| formula | space group | method | r2SCAN molecular adsorption energy of H2 [eV] |
|---|---|---|---|
| intermetallic Mn2FeCo(110) slab | F-43m, cubic | r2SCAN meta-GGA | -0.26 |